Computed values

According to r2SCAN with HSE06 band edges, interstitial O in Er2Ge2O7 (P41212) (remark: further charges may be stable; 4f levels left out) has a charge-state transition level (+2/+1) referenced to the VBM of 0.55 eV, a charge-state transition level (+2/+1) under the CBM of 5.23 eV, a charge-state transition level (+1/0) referenced to the VBM of 1.04 eV and a charge-state transition level (+1/0) under the CBM of 4.73 eV.

At the r2SCAN+rVV10 level, ordered BaSe0.5S0.5 (Pmmn) (remark: without LO-TO splitting) shows a maximum zone-center phonon frequency (no LO-TO splitting) of 194 cm⁻¹.

According to DD-r2SCANH with spin-orbit coupling, Cu1 In1 Se4 Zn2 (I-42m) has a calculated bandgap of 1.5 eV.

At the PET-OMat-S (machine-learned potential) level, Co2 P2 Y1 (P4/nmm) shows a volume of 14 A^3/atom.

According to r²SCAN, Y3In5 (Cmcm) has a bulk resistivity times mean free path along the axis where the product is largest of 30.7 ×10⁻¹⁶ Ω m².

At the r2SCAN with spin–orbit coupling level, electron carriers in Bi1 F6 Li1 (R-3) shows a max. power factor/τ (T = 300 K) of 4.4 ×10¹⁰ W/(m K² s), a max. power factor/τ (T = 600 K) of 11 ×10¹⁰ W/(m K² s) and a max. power factor/τ (T = 900 K) of 17 ×10¹⁰ W/(m K² s).

At the r²SCAN level, Au3 Ge1 La2 Zn4 (P-4m2) shows a Zn 3d PDOS per atom integrated over occupied states of 10, a band center ε_3d − EF of occupied Zn states of -7.50 eV, a Ge 4s PDOS per atom integrated over occupied states of 1.6, a band center ε_4s − EF of occupied Ge states of -8.57 eV, a Ge 4p PDOS per atom integrated over occupied states of 3.5 and a band center ε_4p − EF of occupied Ge states of -3.07 eV.

According to r2SCAN+rVV10, non-crystalline (Al2O3)0.515(HfO2)0.288(SiO2)0.197 (remark: a learned potential made the glass) has an average Z*(Al) of 2.82 e, an average Z*(Hf) of 4.46 e, an average Z*(O) of -1.92 e and an average Z*(Si) of 3.24 e.